Computed values

[r2SCAN+rVV10] Na2NpTe3 (space group #12): electron effective mass at 5° from the a axis = 30 m_0
[r2SCAN] Pd3Ag2Zn (space group #65): Pd 4d contribution to N(EF) in states per eV per Pd atom = 0.14, Ag 4d contribution to N(EF) in states per eV per Ag atom = 0.049, Zn 3d contribution to N(EF) in states per eV per Zn atom = 0.006